formula  symmetry  theory  elastic stiffness C46 [GPa]
monoclinic C₁₁H₁₀O₅  P2₁  r2SCAN+rVV10  1.0